Calculated properties

Neutral V_I in RuGd7I12 (space group R-3) (site 18f at 0.05 0.19 0.84, I-rich) was studied in r2SCAN+rVV10, where its formation energy E_f equals 3.18 eV.

Neutral V_Te in InAgTeSe (space group I2_12_12_1) (Te-rich) was studied in r2SCAN+rVV10, where its formation energy E_f equals 1.93 eV.

Neutral V_Mg (site 2 of 2) in MnPbMg2O6 (space group R3) (40-atom cell, from the pure elements) was studied in DFT-PBEsol, where its formation energy E_f equals 7.26 eV.

Neutral V_N (next to 2 N, 3 Ti and 3 Zr) in TiZr2HfN4 (space group P3m1) (32-atom cell, from the pure elements) was studied in DFT-HSE06 (remark: doubtful: it includes the strain energy of another functional's geometry), where its formation energy E_f equals 3.07 eV.

Within PET-OMAD-S (machine-learned potential), neutral V_S in PbInRh3S2 (space group R-3m) (28-atom cell, from the pure elements) is found to have a formation energy E_f of 2.47 eV.

A neutral Se-on-S antisite in Hf3TiS2Se6 (space group C2/m) (36-atom cell, from the pure elements) was studied in HSE06+D3(BJ) (remark: doubtful: it includes the strain energy of another functional's geometry), where its formation energy E_f equals 0.41 eV.

Within DFT-r2SCAN, neutral Bi_S (site 2 of 3) in a sheet of Bi5SbS3Te6 (30-atom cell, from the pure elements) (remark: doubtful: the cells may differ in a second way, such as a distortion that only some of them made, so their differences needn't come from the stated change) is found to have a formation energy E_f of 1.25 eV.

A neutral Nb vacancy in baddeleyite-type NbON (space group P21/c) (Nb-rich) was studied in DFT-r2SCAN, where its formation energy E_f equals 10.01 eV.

A neutral Ti-on-Ru antisite (site 2 of 2) in Ti3Ru2 (space group P4/mmm) (40-atom cell, Ru-rich) was studied in DFT-PBEsol, where its formation energy E_f equals 2.95 eV.

Neutral V_O in TiPtCa2Si2O10 (space group Pc) (O-rich) was studied in DFT-r2SCAN, where its formation energy E_f equals 2.11 eV.

Neutral Sb_In (site 3 of 5) in AlIn5As2Sb4 (space group Pm) (24-atom cell, from the pure elements) was studied in PET-OMat-S (machine-learned potential), where its formation energy E_f equals 1.16 eV.

A neutral Ba vacancy in BaScAuSe3 (space group P21/m) (24-atom cell, from the pure elements) was studied in vdW-DF (remark: doubtful: it includes the strain energy of another functional's geometry), where its formation energy E_f equals 5.40 eV.

Neutral V_Pb in Pb2CaBa3O8 (space group Pm) (Pb-rich) was studied in DFT-r2SCAN, where its formation energy E_f equals 6.14 eV.

Neutral Se_S in CdMg3S2Se2 (space group Cmm2) (32-atom cell, from the pure elements) was studied in DFT-HSE06, where its formation energy E_f equals 0.18 eV.

Within DFT-r2SCAN, a neutral O vacancy in Sr2GdO4 (space group Pbam) (site 4g at 0.23 0.05 0, O-rich) is found to have a formation energy E_f of 0.92 eV.

Within DFT (LDA), a neutral Sr vacancy in SrNiSn2Ge (space group I4mm) (25-atom cell, from the pure elements) (remark: doubtful: it includes the strain energy of another functional's geometry) is found to have a formation energy E_f of 3.19 eV.

Neutral V_Ag in GaZn2AgO4 (space group I-42m) (32-atom cell, from the pure elements) was studied in vdW-DF-C09 (remark: doubtful: it includes the strain energy of another functional's geometry), where its formation energy E_f equals 1.22 eV.